Task: estimate the r2SCAN with HSE06 band edges result for Mg_{Al} in InAl₇N₈ (No. 8) (site 2a at 0.09 0 0.67, in equilibrium with the phases into which the crystal would decompose) (remark: further charges may be stable).
Answer: E_f(q = 0, EF = E_VBM) 1.61 eV and E_f(q = -1, EF = E_VBM) 2.49 eV

Q: What does r2SCAN give for MoRhIr₄ (No. 65)?
A: The nearest-neighbour Mo–Ir distance is 2.66 Å, the nearest-neighbour Rh–Ir distance is 2.67 Å and the Ir–Ir nearest-neighbor distance is 2.71 Å.

Q: What does r2SCAN give for Ni8Ir (I4/mmm)?
A: The E_f is 0.01 eV/atom.

Task: estimate the r2SCAN result for HfZrCu2Si4 (P4mm).
Answer: Im ε_inter at ħω = 0.5 eV 32, Im ε_inter at ħω = 0.75 eV 22, Im ε_inter at ħω = 1 eV 23, Im ε_inter at ħω = 1.25 eV 22, Im ε_inter at ħω = 1.5 eV 26 and Im ε_inter at ħω = 2 eV 22

Task: estimate the MACE-MPA-0 (machine-learned potential) result for TaW₄ZrN₆ (No. 187).
Answer: incompressibility 349 GPa

Task: estimate the r2SCAN + SOC result for n-type conduction in BaHfSi₃O₉ (No. 188).
Answer: peak relaxation-time-normalized power factor at 300 K 8.8 ×10¹⁰ W/(m K² s), peak relaxation-time-normalized power factor at 600 K 19 ×10¹⁰ W/(m K² s) and peak relaxation-time-normalized power factor at 900 K 30 ×10¹⁰ W/(m K² s)

Task: estimate the r2SCAN result for MgZn3S4 (C2).
Answer: ρ_calc 4.07 g/cm3, E_hull (compound itself excluded from the hull) 172 meV atom⁻¹ and atomisation energy per atom 3.23 eV/atom

Task: estimate the r2SCAN result for a (101)-oriented β-BaZn₂As₂ surface (terminated by a half-occupied layer of Ba, with Zn beneath).
Answer: mean tensile surface stress (τ11 + τ22)/2 0.2 N/m